| Compound | Space group | System | Theory | Result |
|---|---|---|---|---|
| Ba<sub>3</sub>ThSe<sub>5</sub>S<sub>2</sub> | Imm2 | Cl<sub>S</sub> | r2SCAN+rVV10 with HSE06 band edges | E<sub>ZPL</sub> (electron capture, initial charge 0) 1.62 eV; relaxation energy E<sub>rel</sub> (electron capture, initial charge 0) 0.63 eV; average vibrational quantum for electron capture by a centre of charge 0 21 meV; lower limit of the Huang-Rhys parameter for electron capture at q = 0 30.1; classical barrier for nonradiative electron capture in the 0 charge state 0.39 eV; peak emission energy E<sub>em</sub> for electron capture at charge 0 (if radiative) 0.99 eV |
| Mg<sub>2</sub>InSbN<sub>4</sub> | Pmn2<sub>1</sub> | C<sub>N</sub>, 2a site at (0, 0.35, 0.1) | r2SCAN with HSE06 band edges | no-phonon line energy for hole trapping by the defect in charge state -1 1.83 eV; reorganization energy for hole capture by the q = -1 defect 0.48 eV; avg. phonon energy (h⁺ capture at q = -1) 51 meV; lower bound on the electron–phonon coupling strength (Huang–Rhys S) for hole capture at defect charge -1 9.3; classical barrier height E<sub>b</sub> for nonradiative h⁺ capture at q = -1 0.96 eV; emission peak energy for radiative hole capture in charge state -1 1.35 eV |